Task: estimate the r²SCAN result for an YPt₃ contact to InGaP₂(001).
Answer: interface energy 0.02 J/m²

Q: What does r²SCAN give for Al₂Ru₂Sc [P4/mbm]?
A: The states at the Fermi level is 0.34 per eV per atom.

Q: What does GGA-PBEsol give for S₂Sc₂Te [Immm]?
A: The transverse speed of sound in a polycrystal is 2.883 km/s and the elastic Debye temperature is 329.7 K.

Q: What does HSE06 + SOC give for mobile holes (h⁺) in antiperovskite AsMg₃N?
A: The Seebeck coefficient at 300 K (doping 1e+18 per cm³) is 455 μV/K, the Seebeck coefficient at 300 K (doping 1e+19 per cm³) is 261 μV/K, the Seebeck coefficient at 300 K (doping 1e+20 per cm³) is 102 μV/K and the Seebeck coefficient at 300 K (doping 1e+21 per cm³) is 41 μV/K.

Q: What does r²SCAN give for Rb2NaAl6F21 [C2]?
A: The density is 3.20 g/cm³.

Task: estimate the r2SCAN with HSE06 band edges result for Mn at an interstitial site (Mnᵢ) in anatase O₂Ti [I4₁/amd] (remark: further charges may be stable).
Answer: transition level above valence band (+3/+2) 3.42 eV and transition level below conduction band (+3/+2) 0.22 eV

Task: estimate the r2SCAN+rVV10 result for Br₃CaK [Cmcm].
Answer: electron mass (along a) 0.45 m_e, electron mass (along b) 0.99 m_e and electron mass (along c) 1.9 m_e

Q: What does r²SCAN give for alpha-O₄SiTh?
A: The hole mass (in the ab plane) is 1.1 m_e and the hole mass (along c) is 3.7 m_e.

Task: estimate the r²SCAN result for BaAg2SiF8 [P2/m].
Answer: field gradient Vzz (Si) 0.58 ×10²¹ V/m² and field gradient's asymmetry (Si) 0.83

Task: estimate the r²SCAN result for BeF₆InRb [P2₁/m].
Answer: nearest neighbours (Be–F) 1.53 Å, nearest neighbours (In–F) 2.14 Å and nearest neighbours (Rb–F) 2.79 Å

Q: What does r²SCAN give for Ti2PtAgAl2 [P-6m2]?
A: The sizes of spin moments (with spin-orbit coupling, Ti) is 0.65 μB and the net spin moment (with spin-orbit coupling) is 1.73 μB per formula unit.

Q: What does GGA-PBEsol give for InGaPAs [R3m]?
A: The lowest optical phonon at the zone centre (negative if imaginary) is 40.77 cm⁻¹.

Q: What does r²SCAN give for the CdCu₂O₄ (110) surface [I4₁/a] (remark: may be polar)?
A: The surface energy is 1.46 J/m2.

Q: What does r²SCAN give for TiW₃ [Immm]?
A: The interband ε2 (0.5 eV) is 65, the interband ε2 (0.75 eV) is 44, the interband ε2 (1 eV) is 44, the interband ε2 (1.25 eV) is 44, the interband ε2 (1.5 eV) is 35 and the interband ε2 (2 eV) is 25.

Q: What does r²SCAN give for In₄Rh₂Sc₅ [Pbam]?
A: The states at the Fermi level per eV per atom of its element (Sc 3d) is 0.56, the states at the Fermi level per eV per atom of its element (Rh 4d) is 0.23, the states at the Fermi level per eV per atom of its element (In 5s) is 0.025 and the states at the Fermi level per eV per atom of its element (In 5p) is 0.31.

Task: estimate the r2SCAN+U result for CaLaFeWO6 [P1].
Answer: electrons per atom (filled shells, W 5d) 3.2, band centre from the valence band top (filled shells, W 5d) -5.48 eV, electrons per atom (filled shells, O 2p) 5.0 and band centre from the valence band top (filled shells, O 2p) -4.52 eV

Q: What does r²SCAN give for AgCu₄Er [F4̄3m]?
A: The rms displacement along one axis at 0 K (Er) is 0.033 Å, the rms displacement along one axis at 0 K (Cu) is 0.043 Å and the rms displacement along one axis at 0 K (Ag) is 0.040 Å.

Task: estimate the r2SCAN+rVV10 result for PbS [P6₃/m].
Answer: distance to the next valence band 0.00 eV

Q: What does r²SCAN give for AgInLa₂ [Pmm2]?
A: The interband ε2 (3 eV) is 11 and the interband ε2 (5 eV) is 6.9.

Q: What does r2SCAN shifted to the HSE06 gap give for B₄LiNaO₇ [Fdd2]?
A: The onset of direct absorption at 1 per μm is 8.29 eV, the calculated onset above band gap is 0.42 eV, the onset of direct absorption at 10 per μm is 9.18 eV, the direct absorption at 589 nm is 0.00 per μm and the efficiency of an ideal solar cell 0.5 μm thick by direct absorption is 0.0 %.

Task: estimate the r2SCAN with HSE06 band edges result for P vacancy in Ca3Ga2P4 [C2/c] (site 8f at 0.15 0.09 0.94) (remark: further charges may be stable).
Answer: transition level above valence band (+1/0) 0.73 eV, transition level below conduction band (+1/0) 0.95 eV, transition level above valence band (0/-1) 0.85 eV, transition level below conduction band (0/-1) 0.83 eV, transition level above valence band (-1/-3) 1.61 eV and transition level below conduction band (-1/-3) 0.07 eV

Task: estimate the r2SCAN+U result for Al/Ni site exchange in Al₂NiO₄ [P4₁22] (charge: 0).
Answer: energy to exchange two nearby atoms 0.47 eV

Q: What does r²SCAN give for O₄SbTa [Pna2₁]?
A: The field gradient Vzz (Ta) is 24.0 ×10²¹ V/m², the field gradient's asymmetry (Ta) is 0.17, the quadrupole coupling size (Ta) is 1842 MHz, the highest NQR line (Ta) is 394 MHz, the field gradient Vzz (Sb) is -34.1 ×10²¹ V/m² and the field gradient's asymmetry (Sb) is 0.27.

Q: What does r²SCAN give for La₃Ni₆Sb₅ [Pmmn]?
A: The resistivity times mean free path along worst axis is 40.1 ×10⁻¹⁶ Ω m².